Simulation summary

At the r²SCAN level, Ca2AlSbO6 in R3 shows an enthalpy of formation of -2.76 eV atom⁻¹. According to r²SCAN+U+rVV10, MnFe2O4 (manganous ferrite) in Cmcm has an enthalpy of formation of -1.76 eV atom⁻¹. In the lab, MnFe2O4 (Fd-3m) shows a formation enthalpy of -1226.3 kJ/mol (298 K). At the optB88-vdW level, ordered Be5Zn0.5Cd0.5O6 in P1 (remark: doubtful: the cell isn't fully relaxed) shows an enthalpy of formation of -2.64 eV atom⁻¹. At the r²SCAN level, SrPdZn2 in Cmcm shows an enthalpy of formation of -0.48 eV atom⁻¹.